Calculated properties

Compound & Space group & System & Theory & Remark & Result \\
\hline
Hf$_{6}$PdZn & Pm$\bar{3}$, no. 200 & - & r²SCAN+rVV10 & - & shear modulus G 34 GPa; Young's modulus 94 GPa \\
SrYF$_{5}$ & C2/c, no. 15 & fluorine vacancy (V$_\text{F}$), on the 8f position with (x, y, z) = (0.24, 0.46, 0.6) & r²SCAN with HSE06 band edges & further charges may be stable & number of unpaired electrons (q = +1) 0.00; number of unpaired electrons (q = 0) 1; number of unpaired electrons (q = -1) 0.00 \\
BS2 & P21/c & - & r²SCAN+rVV10 & - & pressure derivative of the highest mode frequency 5.8 cm-1/GPa; mode Grüneisen parameter of the highest-frequency phonon 0.08; lowest mode Grüneisen constant from 50 cm-1 upwards -0.15; bulk modulus 14 GPa \\
Pd$_{4}$Au$_{3}$Zn(100) surface & I4/mmm, no. 139 & - & DFT-r2SCAN & on (100), S next to Au and Pd, H to Pd & activation barrier E$_{a}$ for H$_{2}$S(ads) dissociation calculated with the r2SCAN functional 0.31 eV; r2SCAN saddle-point energy for H$_{2}$S dissociation -0.525 eV; E$_{ads}$(dissociated H$_{2}$S, adjacent fragments, r2SCAN) -1.36 eV \\
Zr$_{3}$GaAl$_{3}$ & C2/m, no. 12 & - & DFT-r2SCAN & - & C$_{abs}$/V of a small sphere in water (400–700 nm) 14 μm²/μm³; C$_{abs}$/V of a small sphere in water (700–1350 nm) 6.1 μm²/μm³ \\
BaY$_{2}$AgAu$_{2}$In$_{3}$ & Amm2, no. 38 & - & DFT-r2SCAN & - & nearest-neighbour bond length d(Ag–In) 2.77 Å; nearest-neighbour bond length d(Au–In) 2.83 Å; nearest-neighbour bond length d(Y–Au) 3.05 Å; nearest-neighbour bond length d(Ba–Au) 3.29 Å \\
RbPbRhF$_{6}$ & Imma, no. 74 & - & r²SCAN shifted to the HSE06 gap & - & refractive index along the a axis at 589 nm 1.73; n (E ∥ b, λ = 589 nm) 1.68; index of refraction for c-polarized light (589 nm) 1.68 \\
InGa$_{6}$N$_{4}$As$_{3}$ & R3m, no. 160 & - & DFT-r2SCAN & - & cell length a 3.582 Å; cell parameter along the c axis 62.43 Å; mass per unit volume 5.845 g/cm³; average nearest-neighbour interatomic distance 2.069 Å; shortest As–neighbor distance in the first coordination shell 2.328 Å; first-shell As bond distance (max.) 2.624 Å \\
Bi$_{6}$SeO$_{12}$ & R$\bar{3}$, no. 148 & hydrogen interstitial defect (H$_\text{i}$), chemical potentials set by the host's decomposition products & r²SCAN with HSE06 band edges & further charges may be stable & defect formation energy E^f for a mid-gap Fermi level 0.18 eV \\
junction between In$_{0.6875}$Ga$_{0.3125}$As$_{0.625}$P$_{0.375}$ and InAs$_{0.25}$P$_{0.75}$ on a (001) InP substrate & - & - & HSE06+SOC & - & conduction band discontinuity ΔE$_{c}$ (positive if higher in InAs$_{0.25}$P$_{0.75}$) 0.121 eV; valence band discontinuity ΔE$_{v}$ (positive if higher in In$_{0.6875}$Ga$_{0.3125}$As$_{0.625}$P$_{0.375}$) 0.137 eV; calculated E$_{g}$(In$_{0.6875}$Ga$_{0.3125}$As$_{0.625}$P$_{0.375}$) 0.836 eV; calculated E$_{g}$(InAs$_{0.25}$P$_{0.75}$) 1.094 eV \\
LaAsTe & Pnma & - & r²SCAN+rVV10 shifted to the HSE06 gap & - & long-wavelength refractive index 3.97; electronic contribution to the dielectric constant 15.8; real part of the complex refractive index at 589 nm 4.05; Δn (long-wavelength limit) 0.483; birefringence at a wavelength of 589 nm 0.606; direct optical absorption onset E$_{onset}$ at 1 μm⁻¹ 0.50 eV \\
schafarzikite-type NiSb$_{2}$O$_{4}$ & - & - & r²SCAN+U & - & vibrational free energy at 50 K 59 meV/atom; vibrational free energy at 100 K 57 meV/atom; vibrational free energy at 200 K 45 meV/atom; vibrational free energy at 298 K 24 meV/atom; vibrational free energy at 600 K -75 meV/atom; vibrational free energy at 1000 K -262 meV/atom \\